| compound | symmetry | theory | result |
|---|---|---|---|
| Y$_{2}$HfP$_{3}$ | P$\bar{3}$m1, No. 164 | HSE06 | volume of the conventional unit cell (Z = 1) 124.6 Å³ |
| Ti$_{2}$CH | R$\bar{3}$m, No. 166 | r²SCAN | unit cell volume (hexagonal axes) 119.2 Å³; number of atoms in the cell 12 |